Computed values

* Li4 Sc3 Se8 U1 (R-3m, no. 166): r2SCAN distance to the convex hull 23 meV atom⁻¹, atomisation energy per atom 4.50 eV per atom, total density of states (TDOS) at EF 0.09 per eV per atom, band-structure Sommerfeld coefficient γ_band 3.4 mJ/(mol K²), mass density 4.96 g/cm3, ΔHf (incl. SOC) -1.744 eV per atom
* Ba1 Pd1 Pt1 Sn1 (R3m, no. 160): r2SCAN distance to the convex hull 30 meV atom⁻¹, atomisation energy per atom 4.55 eV per atom, total density of states (TDOS) at EF 0.56 per eV per atom, band-structure Sommerfeld coefficient γ_band 5.28 mJ/(mol K²), mass density 8.94 g/cm3, ΔHf (incl. SOC) -0.762 eV per atom
* Ga2 Pt9 Zr1 (P4/mmm, no. 123): r2SCAN distance to the convex hull 4 meV atom⁻¹, atomisation energy per atom 5.90 eV per atom, total density of states (TDOS) at EF 0.59 per eV per atom, band-structure Sommerfeld coefficient γ_band 16.7 mJ/(mol K²), mass density 17.86 g/cm3, ΔHf (incl. SOC) -0.662 eV per atom
* Ag1 Bi2 Sc1 (P4/mmm, no. 123): r2SCAN distance to the convex hull 188 meV atom⁻¹, atomisation energy per atom 3.10 eV per atom, total density of states (TDOS) at EF 0.54 per eV per atom, band-structure Sommerfeld coefficient γ_band 5.04 mJ/(mol K²), mass density 9.69 g/cm3, ΔHf (incl. SOC) -0.208 eV per atom
* Pd1 Pt15 Zn4 (P4/mmm, no. 123): r2SCAN distance to the convex hull 0.0 meV atom⁻¹, atomisation energy per atom 5.07 eV per atom, total density of states (TDOS) at EF 0.80 per eV per atom, band-structure Sommerfeld coefficient γ_band 37.6 mJ/(mol K²), mass density 18.43 g/cm3, ΔHf (incl. SOC) -0.287 eV per atom
* La3 Ru1 Te1 (Pnma, no. 62): r2SCAN+rVV10 distance to the convex hull 10 meV atom⁻¹, atomisation energy per atom 5.28 eV per atom, total density of states (TDOS) at EF 0.81 per eV per atom, band-structure Sommerfeld coefficient γ_band 9.50 mJ/(mol K²), mass density 7.11 g/cm3, ΔHf (incl. SOC) -0.900 eV per atom
* Ti4AsSe5 (C2/m): r2SCAN distance to the convex hull 72 meV atom⁻¹, atomisation energy per atom 4.64 eV per atom, total density of states (TDOS) at EF 0.56 per eV per atom, band-structure Sommerfeld coefficient γ_band 13.2 mJ/(mol K²), mass density 5.37 g/cm3
* RuTa3S6 (P6322): r2SCAN distance to the convex hull 9 meV atom⁻¹, atomisation energy per atom 5.93 eV per atom, total density of states (TDOS) at EF 0.36 per eV per atom, band-structure Sommerfeld coefficient γ_band 8.4 mJ/(mol K²), mass density 8.10 g/cm3, ΔHf (incl. SOC) -1.137 eV per atom
* Ba1 Pt1 Te1 (P63/mmc, no. 194): r2SCAN+rVV10 distance to the convex hull 122 meV atom⁻¹, atomisation energy per atom 4.90 eV per atom, total density of states (TDOS) at EF 0.08 per eV per atom, band-structure Sommerfeld coefficient γ_band 0.57 mJ/(mol K²), mass density 8.89 g/cm3, ΔHf (incl. SOC) -1.244 eV per atom
* Al2 K1 Rb1 Si2 (P4mm, no. 99): r2SCAN distance to the convex hull 2 meV atom⁻¹, atomisation energy per atom 3.15 eV per atom, total density of states (TDOS) at EF 0.15 per eV per atom, band-structure Sommerfeld coefficient γ_band 2.10 mJ/(mol K²), mass density 2.48 g/cm3
* O6 Sb1 Sc1 Ta1 (P42nm, no. 102): r2SCAN distance to the convex hull 125 meV atom⁻¹, atomisation energy per atom 6.20 eV per atom, total density of states (TDOS) at EF 0.16 per eV per atom, band-structure Sommerfeld coefficient γ_band 3.33 mJ/(mol K²), mass density 6.73 g/cm3, ΔHf (incl. SOC) -2.689 eV per atom
* Ag1 Al4 Y2 Zn3 (P-4m2, no. 115): r2SCAN distance to the convex hull 35 meV atom⁻¹, atomisation energy per atom 3.40 eV per atom, total density of states (TDOS) at EF 0.33 per eV per atom, band-structure Sommerfeld coefficient γ_band 7.7 mJ/(mol K²), mass density 5.26 g/cm3